Computed values

Bi4Sr3BaO12 (No. 1) / r2SCAN meta-GGA / non-polar reference's energy above the crystal 55.1 meV/atom